Simulation summary

Sr₃Ta₂O₈ [C2/c], (11-1) slab, terminated by Sr (out of SrO) over O (out of SrO) and O, from the bulk band edges
functional: DFT-HSE06
surface ionization energy: 5.7 eV

Mn₂IrN [P-6m2]
functional: SevenNet-0 (machine-learned potential)
Hill-averaged shear modulus G_H: 33.11 GPa
modulus of elasticity (Hill average): 95.83 GPa
elastic modulus C11: 362.9 GPa
elastic modulus C12: 285.9 GPa
elastic modulus C13: 262.0 GPa
elastic modulus C33: 379.9 GPa

CeWO4Br [Pc]
functional: r²SCAN+U
number of electrons in occupied 2p states per O atom: 4.8
DOS-weighted average of E − E_VBM over occupied O 2p states: -4.59 eV
number of electrons in occupied 4p states per Br atom: 5.4
DOS-weighted average of E − E_VBM over occupied Br 4p states: -2.44 eV

Na₂CsNbO₄ [I-42m], lattice parameters set to Na₂TlNbO₄ values
functional: r²SCAN+D3(BJ)
remark: without LO-TO splitting
top zone-centre optical mode: 829 1/cm